compound & symmetry & method & remark & result \\
\hline
SnInRh$_4$Ba$_2$ & P-3m1 & r2SCAN meta-GGA & - & elastic stiffness constant C$_{11}$ 168 GPa; elastic stiffness constant C$_{12}$ 83.7 GPa; elastic stiffness constant C$_{13}$ 24.1 GPa; elastic stiffness constant C$_{33}$ 89.8 GPa; elastic stiffness constant C$_{44}$ 10.9 GPa; elastic stiffness constant C$_{14}$ -2.0 GPa \\
AgBa$_2$Ge & P2$_1$/m & r2SCAN meta-GGA & - & Ag-site V$_{zz}$ 16.3 ×10²¹ V/m²; η of the EFG at Ag 0.85; Ge-site V$_{zz}$ -5.48 ×10²¹ V/m²; η of the EFG at Ge 0.30; unsigned quadrupole coupling constant (QCC) of Ge 26.0 MHz; highest pure quadrupole resonance frequency of germanium 4.30 MHz \\
R-3m Bi2Te3(0001) on R-3m NaScO2(10-14) & - & r2SCAN+rVV10 & - & work of separation per unit area 0.297 J/m^2; shortest interfacial contact distance 3.28 Å; interface dipole Δ 0.235 eV \\
Ge$_3$SbSe$_6$ & P2$_1$/m & r2SCAN+rVV10 & - & electron occupation of the 4s subshell per germanium atom 1.6; barycentre of the filled part of the Ge 4s band referenced to the Fermi energy -7.94 eV; electron occupation of the 4p subshell per germanium atom 2.1; electron occupation of the 5s subshell per antimony atom 1.9; barycentre of the filled part of the Sb 5s band referenced to the Fermi energy -8.94 eV; electron occupation of the 5p subshell per antimony atom 2.6 \\
InAu & Pnma & r2SCAN meta-GGA & - & ħω_p (intraband, unscreened) 6.96 eV; minimum Drude plasma frequency over polarization directions 6.10 eV; lowest plasmon energy 10.43 eV; negative of the ratio of the real to the imaginary part of the permittivity at 633 nm 1.2; α$_s$ (opaque sample) 20 %; daylight transmittance of a 10 nm film 17 % \\
Mo$_2$WS$_6$ & P3m1 & r2SCAN + spin-orbit coupling & The undoped crystal's own electrons and holes change the coefficient by 10 μV/K or more up to 10¹⁸ per cm³ at 900 K, and the second set's often at heavier doping and lower temperature too. Those values hang on the gap, and on giving electrons and holes the same relaxation time. r2SCAN usually makes a gap too narrow. HSE06 gives these bands a gap of 1.45 eV & undoped Seebeck coefficient α at 600 K (scattering rate ∝ DOS) 659 μV K⁻¹; undoped Seebeck coefficient α at 900 K (scattering rate ∝ DOS) 478 μV K⁻¹ \\
Ta$_4$V$_2$C$_3$N$_3$ & P3m1 & PET-OMat-S (machine-learned potential) & - & mean atomic volume 10.5 Å3/atom \\
MnZnO$_3$ & R-3 & r2SCAN+U & - & modulus of rigidity 63 GPa; E-modulus 171 GPa \\